{"compound": "Rh₂Ti", "space_group": "Cmmm", "system": "(001)-plane biaxial strain: +0.5%", "method": "PBEsol", "lowest optical phonon at the zone centre (negative if imaginary) [cm⁻¹]": 107.3}
{"compound": "r-BN", "system": "-3% uniaxial strain parallel to [112̄0]", "measured": "unstrained BN (r-BN, R3m): a = 2.504, c = 10.01 Å; unstrained BN (rhombohedral, R3m): density = 2.25 g/cm³", "method": "r²SCAN+rVV10", "lattice constant a [Å]": 2.496, "lattice constant c [Å]": 9.669, "density [g/cm³]": 2.415, "mean distance to the nearest neighbour [Å]": 1.421, "shortest distance from B to its first shell of neighbours [Å]": 1.421, "longest distance from B to its first shell of neighbours [Å]": 1.443}
{"compound": "As incorporated on Ge or Si sites at the SiO₂/Si₀.₅Ge₀.₅(001) heterojunction interface", "system": "1.62×10¹⁴ atoms/cm²", "method": "r²SCAN", "remark": "energies inside the oxide are probably several eV too high; an idealized interface; this method failed its lab check", "energy relative to the main interface site (in place of Si, in the interior of Si0.5Ge0.5) [eV]": 0.13, "energy relative to the main interface site (in place of Ge, in the interior of Si0.5Ge0.5) [eV]": 0.05, "energy relative to the main interface site (in place of Ge, in the sixth atomic layer of Si0.5Ge0.5) [eV]": 0.09, "energy relative to the main interface site (in place of Ge, in the third atomic layer of Si0.5Ge0.5) [eV]": 0.14, "energy relative to the main interface site (in place of Ge, in the second atomic layer of Si0.5Ge0.5) [eV]": 0.00, "energy relative to the main interface site (in place of Si, in the second atomic layer of Si0.5Ge0.5) [eV]": 0.12}
{"compound": "AlZn₂Fe", "space_group": "I4/mmm", "method": "r²SCAN", "interband ε2 (3 eV)": 25, "interband ε2 (5 eV)": 13}
{"compound": "K3YU2S6", "space_group": "C2/m", "method": "r²SCAN+rVV10", "nearest neighbours (Y–S) [Å]": 2.77, "nearest neighbours (U–S) [Å]": 2.82, "nearest neighbours (K–S) [Å]": 3.17}
{"compound": "NiN₂O₂F₄", "space_group": "Pnnm", "method": "r²SCAN+rVV10", "remark": "the magnetic order is undecided", "largest atomic moment [μB]": 1.68, "magnetisation [T]": 0.23, "lead of parallel spins over the best other order [meV per magnetic atom]": 0.0}
{"compound": "Sn₈Au₃Sr₃", "space_group": "C2/m", "method": "r²SCAN", "formation energy [eV/atom]": -0.42}
{"compound": "Ag₃Zr₂", "space_group": "P4/nmm", "method": "r²SCAN", "plasma frequency [eV]": 2.90, "rms Fermi velocity [×10⁵ m/s]": 4.59, "resistivity times mean free path [×10⁻¹⁶ Ω m²]": 27.9, "lowest plasma frequency [eV]": 2.05, "highest plasma frequency [eV]": 3.24, "resistivity times mean free path along best axis [×10⁻¹⁶ Ω m²]": 22.3}
{"compound": "double perovskite MoMgBa₂O₆", "system": "vacancy on the molybdenum sublattice", "method": "HSE06", "transition level above valence band (+4/+3) [eV]": 0.01, "transition level below conduction band (+4/+3) [eV]": 3.45, "transition level above valence band (-2/-6) [eV]": 2.68, "transition level below conduction band (-2/-6) [eV]": 0.78}
{"compound": "PuLi₂Cl₈", "space_group": "C2/m", "method": "r²SCAN+rVV10", "electron mass within layers [m_e]": 14, "electron density of states mass [m_e]": 11, "effective density of conduction states at 300 K [per cm³]": 9.8e+20, "distance to the next conduction band of its spin [eV]": 0.31, "distance to the conduction bottom of the other spin [eV]": 0.97, "hole mass [m_e]": 4.7}
{"compound": "PbCa₂NaSe₃Br", "space_group": "Pmmm", "method": "r²SCAN", "density [g/cm³]": 4.77, "energy above competing phases [meV/atom]": 111, "cohesive energy [eV/atom]": 3.79}
{"compound": "Cu₉Pd₂Rh", "space_group": "P4/mmm", "method": "r²SCAN+SOC", "density of states within about 0.4 eV of the Fermi level [states/eV per atom]": 0.549}
{"compound": "ReGd₂O₅", "space_group": "P4/n", "method": "r²SCAN and HSE06", "static dielectric constant": 20.1}
{"compound": "InCu₂Te₂S", "space_group": "Cc", "method": "r²SCAN+rVV10", "states at Fermi level with spin-orbit coupling [per eV per atom]": 0.49}
{"compound": "β-Cs₂I₄O₁₁", "system": "sodium replacing cesium, on the 4e position, fractional coordinates 0.12, 0.25, 0.06", "method": "r²SCAN with HSE06 band edges", "transition level above valence band (0/-2) [eV]": 2.94, "transition level below conduction band (0/-2) [eV]": 1.39}
{"compound": "Tl2BiP2S7", "space_group": "C2/c", "method": "r²SCAN+rVV10", "elastic constant (C11) [GPa]": 57.2, "elastic constant (C12) [GPa]": 15.3, "elastic constant (C13) [GPa]": 5.4, "elastic constant (C22) [GPa]": 53.5, "elastic constant (C23) [GPa]": 11.2, "elastic constant (C33) [GPa]": 32.6}
{"compound": "perovskite calcium stannate (100)/tetragonal copper gallium diselenide (110)", "method": "r²SCAN+rVV10", "work of separation [J/m²]": 1.18, "shortest distance across [Å]": 1.90, "interface dipole [eV]": -0.669}
{"compound": "Rh₂NbTa", "space_group": "P4/mmm", "method": "r²SCAN", "quadrupole coupling size (Nb) [MHz]": 3.44, "highest NQR line (Nb) [MHz]": 0.574, "field gradient Vzz (Rh) [×10²¹ V/m²]": 2.76, "field gradient's asymmetry (Rh)": 0.04}
{"compound": "Na3InCl6", "space_group": "R3", "system": "at 1 GPa", "method": "HSE06", "volume [Å³/atom]": 24.5}
{"compound": "Rh₄Fe₃Si", "space_group": "I4/mmm", "method": "r²SCAN", "bulk modulus [GPa]": 220}
{"compound": "Zr₈Y", "space_group": "P6/mmm", "method": "v2-sregTM", "density of states within about 0.2 eV of the Fermi level [states/eV per atom]": 0.734}
{"compound": "SnMgTe₂", "space_group": "R3̄m", "method": "PET-OMAD-S (machine-learned potential)", "lowest optical phonon at the zone centre (negative if imaginary) [cm⁻¹]": 47.06}
{"compound": "cubic LaNi₂(110)/rhombohedral KNdS₂(101̄4)", "method": "r²SCAN+rVV10", "remark": "this method failed a lab check: work of separation", "work of separation [J/m²]": 0.993}
{"compound": "LiAlSnO4", "space_group": "Imma", "method": "r²SCAN shifted to the HSE06 gap", "refractive index at long wavelengths": 1.77, "electronic permittivity": 3.13, "refractive index at 589 nm": 1.79, "birefringence at long wavelengths": 0.045, "birefringence at 589 nm": 0.047, "Abbe number": 49}
{"compound": "Ca₃SeS₂", "space_group": "P3̄m1", "method": "r²SCAN", "field gradient Vzz (Se) [×10²¹ V/m²]": 2.04, "field gradient's asymmetry (Se)": 0.00, "field gradient Vzz (S) [×10²¹ V/m²]": -0.43, "field gradient's asymmetry (S)": 0.00, "quadrupole coupling size (S) [MHz]": 0.719, "highest NQR line (S) [MHz]": 0.360}
{"compound": "a-SiO₂/mostly crystalline HfO₂ interface with a 50/50 Ba/Dy mixed-oxide layer", "method": "r²SCAN with HSE06's opening", "remark": "a learned potential made the glass; 4f levels left out", "calculated slab gap [eV]": 4.806}
{"compound": "SnIrTa₆", "space_group": "Pm3̄", "method": "r²SCAN", "field gradient Vzz (Ta) [×10²¹ V/m²]": -14.7, "field gradient's asymmetry (Ta)": 0.85, "quadrupole coupling size (Ta) [MHz]": 1129, "highest NQR line (Ta) [MHz]": 223, "field gradient Vzz (Ir) [×10²¹ V/m²]": 0.00, "field gradient Vzz (Sn) [×10²¹ V/m²]": 0.00}
{"compound": "ScRaNaSi₂O₇", "space_group": "P2₁/m", "method": "r²SCAN", "electron density of states mass [m_e]": 0.49, "effective density of conduction states at 300 K [per cm³]": 8.6e+18, "distance to the next conduction band [eV]": 0.24, "hole mass [m_e]": 2.7, "hole density of states mass [m_e]": 3.1, "effective density of valence states at 300 K [per cm³]": 1.4e+20}
{"compound": "SnMg₂O₄", "space_group": "Pbam", "system": "119Sn Mössbauer resonance", "method": "r²SCAN", "isomer shift against CaSnO3 or SnO2 (Sn) [mm/s]": 0.15, "quadrupole splitting (Sn) [mm/s]": -0.49, "field gradient Vzz (Sn) [×10²¹ V/m²]": 5.46, "field gradient's asymmetry (Sn)": 0.69}
{"compound": "CrTlF₆", "space_group": "R3̄", "system": "+1.5% biaxial strain parallel to (0001), zero out-of-plane strain", "method": "SOGGA11-X", "largest spin moment on one atom [μB]": 2.863}
{"compound": "Zr₃HfO(110) surface", "space_group": "Pm3̄m", "system": "top layer half a plane of Zr, then HfZrO", "method": "r²SCAN", "outer atoms move out from slab middle (Zr) [Å]": -0.19}
{"compound": "orthorhombic Ca₂Ge", "system": "lanthanum replacing calcium, Wyckoff 4c, x = 0.02, y = 0.25, z = 0.18, in the chemical potential limit that most favors the defect", "method": "r²SCAN with HSE06 band edges", "formation energy with Fermi level in mid gap [eV]": 0.08}